ZnSiAs2(110) (I-42d) grown on InGaP2(112) (P-4m2) [zincblende (110)], coincidence cell 3 by r2SCAN+rVV10 with dielectric-dependent hybrid r2SCAN band edges (remark: not checked against measurements) → valence band lineup (ZnSiAs2 measured from InGaP2) 0.26 eV, conduction band lineup (ZnSiAs2 measured from InGaP2) 0.13 eV
bismuth ruthenium oxide pyrochlore by r²SCAN → mean Ru spin magnetic moment including the spin polarization it induces 1.58 Bohr magnetons
Tl3BiSe4 (#139) by HSEsol → bulk modulus K 50 GPa
C23H14O3 (P-1) by r2SCAN+rVV10 → number of 2p electrons per carbon atom in filled states 2.7, C 2p-band center vs. VBM (occupied states) -4.66 eV, number of 1s electrons per hydrogen atom in filled states 0.7, H 1s-band center vs. VBM (occupied states) -5.52 eV, number of 2p electrons per oxygen atom in filled states 4.6, O 2p-band center vs. VBM (occupied states) -3.44 eV
ZrSnS3 (Pnma) by r2SCAN+rVV10 → bulk/shear modulus ratio 1.59, longitudinal sound velocity v_L 3.76 km/s, shear sound velocity 2.20 km/s, mean acoustic wave velocity 2.44 km/s, Debye temperature θ_D 252 K, lower limit of lattice thermal conductivity 0.55 W/m-K
TaNbGe4 (#12) by r²SCAN → lightness in the CIE L*a*b* color space 78, a* (CIELAB colour) 0.00, colour coordinate b* -3, CIELAB chroma 3
elpasolite Cs2KCuF6, -0.8% biaxial strain parallel to (111) by r2SCAN+rVV10 → volume per atom 17.3 Å3/atom
InSnSbSe (#160), holes by r2SCAN + SOC (remark: The undoped crystal's own electrons and holes change the coefficient by 10 μV/K or more up to 10²⁰ per cm³ at 300 K, up to 10²⁰ at 600 K and up to 10²¹ at 900 K, and the second set's often at heavier doping and lower temperature too. Those values hang on the overlap, and on giving electrons and holes the same relaxation time. r2SCAN can close a real gap. HSE06 gives these bands no gap) → Seebeck coefficient S at T = 300 K and doping concentration 1e+18 cm⁻³ 23 uV/K, Seebeck coefficient S at T = 300 K and doping concentration 1e+19 cm⁻³ 24 uV/K, Seebeck coefficient S at T = 300 K and doping concentration 1e+20 cm⁻³ 27 uV/K, Seebeck coefficient S at T = 300 K and doping concentration 1e+21 cm⁻³ 21 uV/K
Sr3Ta2O7 (#139) by r²SCAN → d_NN(Ta–O) 2.01 angstrom, d_NN(Sr–O) 2.42 angstrom
AuVO3 (#74) by r²SCAN → ΔH_f -1.68 eV per atom
CaAgSb (#62) by r²SCAN → number of 4d electrons per silver atom in filled states 9.9, Ag 4d-band center vs. VBM (occupied states) -5.42 eV, number of 5s electrons per antimony atom in filled states 1.7, Sb 5s-band center vs. VBM (occupied states) -9.97 eV, number of 5p electrons per antimony atom in filled states 4.7, Sb 5p-band center vs. VBM (occupied states) -2.90 eV
Fe2RuTe3Se3(001) surface (#19), spin-unpolarized by r2SCAN+rVV10 → surface ionization potential (IP) 5.05 eV